Computed values

Ti$_{2}$Pd$_{8}$Ge (Immm, No. 71) / r2SCAN / 4p-projected electron count per Ge site in the occupied bands 2.8 / centre of gravity of the occupied Ge 4p states with respect to the Fermi energy -4.17 eV
YCu$_{3}$Ga$_{2}$ (Cmmm, No. 65) / r2SCAN / Y 4d projected DOS at the Fermi level (states/eV per Y atom) 0.64 / Cu 3d projected DOS at the Fermi level (states/eV per Cu atom) 0.099 / Ga 4s projected DOS at the Fermi level (states/eV per Ga atom) 0.029 / Ga 4p projected DOS at the Fermi level (states/eV per Ga atom) 0.35
TiTaMoRu (F$\bar{4}$3m, No. 216) / r2SCAN / Ti 3d projected DOS at the Fermi level (states/eV per Ti atom) 0.46 / Ta 5d projected DOS at the Fermi level (states/eV per Ta atom) 0.34 / Mo 4d projected DOS at the Fermi level (states/eV per Mo atom) 1.29 / Ru 4d projected DOS at the Fermi level (states/eV per Ru atom) 0.92
TaWSi$_{4}$ (C2/m, No. 12) / r2SCAN / principal component of the electric field gradient at the tantalum site -11.3 ×10²¹ V/m² / quadrupole asymmetry parameter for tantalum 0.90 / magnitude of e²qQ/h at the Ta site 862 MHz / highest-frequency Ta NQR line 169 MHz / principal component of the electric field gradient at the tungsten site -9.63 ×10²¹ V/m² / quadrupole asymmetry parameter for tungsten 0.87
glassy 54ZnO-26GeO$_{2}$-20WO$_{3}$ (mol%) / r²SCAN+rVV10 (remark: a learned potential made the glass) / mean Z*_Ge 3.36 e / mean Z*_O -1.86 e / mean Z*_W 4.93 e / mean Z*_Zn 2.23 e
ordered MgTe$_{0.5}$Se$_{0.5}$ (P3m1, No. 156) / r²SCAN+rVV10 / Mg RMS displacement per axis at 0 K 0.063 Å / Te RMS displacement per axis at 0 K 0.044 Å / Se RMS displacement per axis at 0 K 0.047 Å
LaFeSi2 (P21/m) / r2SCAN (remark: metallic, and in good metals electrons carry most of the heat) / B/G 1.55 / longitudinal speed of sound 5.57 km s⁻¹ / transverse elastic wave velocity v$_{t}$ 3.28 km s⁻¹ / Debye velocity 3.64 km s⁻¹ / Debye temperature (Θ$_{D}$) 410 K / κ$_{min}$ 0.97 W/m·K
CaNi6Sb4 (P-6m2) / r2SCAN / N(E$_{F}$) including spin-orbit coupling 0.46 per eV per atom
LaRuGeSi (P2$_{1}$/m, No. 11) / vdW-DF3-opt1 / formation enthalpy -0.85 eV/atom
Na$_{4}$ThSe$_{4}$ (C2/m, No. 12) / r²SCAN+rVV10 shifted to the HSE06 gap / principal refractive index at 589 nm (axis inclined 25° to c) 2.19 / RI at 589 nm (along b) 2.29 / RI at 589 nm (vibration direction 58° from a) 2.30
In4Se3 (Pnnm) / r²SCAN + SOC (remark: The undoped crystal's own electrons and holes change the coefficient by 10 μV/K or more up to 10¹⁸ per cm³ at 600 K and up to 10¹⁹ at 900 K, and the second set's often at heavier doping and lower temperature too. Those values, of which some even have their sign reversed, hang on the gap, and on giving electrons and holes the same relaxation time. r2SCAN usually makes a gap too narrow. HSE06 gives these bands a gap of 0.59 eV) / S$_{c}$ (undoped, 300 K) -577 uV/K / S$_{c}$ (undoped, 600 K) -311 uV/K / S$_{c}$ (undoped, 900 K) -238 uV/K
WCoNiRu (Pmmm, No. 47) / r2SCAN / real dielectric function ε$_{1}$(633 nm) -3.3 / imaginary permittivity ε″ at 633 nm 42